DFT results

According to r2SCAN, VW8Mo4 (R-3m) has a shear modulus μ of 142 GPa, an E of 368 GPa, a Poisson's ratio (μ) of 0.29, a ρ_calc of 15.6 g cm⁻³, a K of 296 GPa and a universal elastic anisotropy (A_U) of 0.10.
According to r²SCAN+U, Al1 In2 Mo1 O6 (R3) has a shear modulus μ of 85.2 GPa, an E of 223 GPa, a Poisson's ratio (μ) of 0.31, a ρ_calc of 6.57 g cm⁻³, a K of 191 GPa and a universal elastic anisotropy (A_U) of 0.44.
At the r2SCAN level, BaMg2AsN (Cmcm) shows a shear modulus μ of 44 GPa and an E of 106 GPa.
At the r2SCAN level, Ga2 O5 Ti1 (C2/c) shows a shear modulus μ of 87.9 GPa, an E of 233 GPa, a Poisson's ratio (μ) of 0.32, a ρ_calc of 5.48 g cm⁻³, a K of 217 GPa and a universal elastic anisotropy (A_U) of 0.16.
At the r²SCAN+U level, Fe17 O18 (P1̄) shows a shear modulus μ of 64 GPa and an E of 171 GPa.
At the r2SCAN level, Co1 H6 K1 Mg1 (P312) shows a shear modulus μ of 17.6 GPa, an E of 45.1 GPa, a Poisson's ratio (μ) of 0.28, a ρ_calc of 2.05 g cm⁻³, a K of 32.4 GPa and a universal elastic anisotropy (A_U) of 1.5.
According to r2SCAN, YbAl3(BO3)4 (R32) has a shear modulus μ of 83 GPa and an E of 218 GPa.
According to r2SCAN, Ru1 Sc3 Zr1 (C2/m) has a shear modulus μ of 40.8 GPa, an E of 104 GPa, a Poisson's ratio (μ) of 0.28, a ρ_calc of 5.05 g cm⁻³, a K of 76.0 GPa and a universal elastic anisotropy (A_U) of 0.46.
At the r2SCAN level, Al3 Ge3 Sr1 (R3̄) shows a shear modulus μ of 27.5 GPa, an E of 69.4 GPa, a Poisson's ratio (μ) of 0.26, a ρ_calc of 3.76 g cm⁻³, a K of 47.0 GPa and a universal elastic anisotropy (A_U) of 0.72.
According to r2SCAN, Cu1 Zn5 Zr1 (P4/mmm) has a shear modulus μ of 55.7 GPa, an E of 142 GPa, a Poisson's ratio (μ) of 0.27, a ρ_calc of 7.24 g cm⁻³, a K of 104 GPa and a universal elastic anisotropy (A_U) of 0.90.
At the r2SCAN level, alpha-calcium shows a shear modulus μ of 9 GPa and an E of 24 GPa. In experiments on Ca (Fm-3m), the shear modulus is 7.38 GPa (348 K) and the Young's modulus is 20 GPa (fcc).
According to r2SCAN, orthorhombic ScRuSi has a shear modulus μ of 57.6 GPa, an E of 155 GPa, a Poisson's ratio (μ) of 0.34, a ρ_calc of 6.04 g cm⁻³, a K of 162 GPa and a universal elastic anisotropy (A_U) of 0.63.
According to r2SCAN, sodium yttrium oxide (NaYO₂) (R3̄m) has a shear modulus μ of 58 GPa and an E of 144 GPa.
According to r2SCAN, Ga3 Mg1 Rh4 Y2 (P4̄m2) has a shear modulus μ of 23.1 GPa, an E of 65.3 GPa, a Poisson's ratio (μ) of 0.41, a ρ_calc of 7.59 g cm⁻³, a K of 123 GPa and a universal elastic anisotropy (A_U) of 0.94.
According to r²SCAN+U, manganese(II) arsenate (Mn₃(AsO₄)₂) (P2₁/c) has a shear modulus μ of 31.8 GPa, an E of 84.1 GPa, a Poisson's ratio (μ) of 0.32, a ρ_calc of 4.32 g cm⁻³, a K of 77.8 GPa and a universal elastic anisotropy (A_U) of 0.77.
At the r2SCAN level, Na2 O6 Ta1 W1 (R3̄) shows a shear modulus μ of 90 GPa and an E of 224 GPa.
According to r²SCAN+rVV10, half-Heusler TiNiSb has a shear modulus μ of 68 GPa and an E of 176 GPa.
According to r²SCAN+rVV10, Zr4GeTe4 (C2/m) has a shear modulus μ of 39.5 GPa, an E of 96.4 GPa, a Poisson's ratio (μ) of 0.22, a ρ_calc of 6.73 g cm⁻³, a K of 57.4 GPa and a universal elastic anisotropy (A_U) of 0.80.
At the r²SCAN+rVV10 level, magnesium heptaboride (MgB₇) (Imma) shows a shear modulus μ of 196 GPa and an E of 439 GPa.
At the r²SCAN+rVV10 level, Cr1 Ga2 S4 (P1̄) shows a shear modulus μ of 23.3 GPa, an E of 58.9 GPa, a Poisson's ratio (μ) of 0.26, a ρ_calc of 3.77 g cm⁻³, a K of 37.8 GPa and a universal elastic anisotropy (A_U) of 1.6. Measurements on Cr1 Ga2 S4 (spinel, Fd-3m) find a density of 4.31 g/cm³ (X-ray density).
According to r2SCAN, Mo3 V3 W1 (P2₁/m) has a shear modulus μ of 87.9 GPa, an E of 236 GPa, a Poisson's ratio (μ) of 0.34, a ρ_calc of 10.2 g cm⁻³, a K of 247 GPa and a universal elastic anisotropy (A_U) of 0.61.
At the r²SCAN+U level, Ca3 Mn2 O12 Si3 (I4₁/a) shows a shear modulus μ of 63.8 GPa, an E of 167 GPa, a Poisson's ratio (μ) of 0.31, a ρ_calc of 3.82 g cm⁻³, a K of 149 GPa and a universal elastic anisotropy (A_U) of 0.08.
At the r2SCAN level, Ir1 Sn1 Te1 (P2₁) shows a shear modulus μ of 72.3 GPa, an E of 180 GPa, a Poisson's ratio (μ) of 0.24, a ρ_calc of 10.7 g cm⁻³, a K of 115 GPa and a universal elastic anisotropy (A_U) of 0.42.
At the r2SCAN level, Cu3 Y5 (P4/mmm) shows a shear modulus μ of 30.7 GPa, an E of 78.4 GPa, a Poisson's ratio (μ) of 0.28, a ρ_calc of 5.45 g cm⁻³, a K of 58.8 GPa and a universal elastic anisotropy (A_U) of 0.01.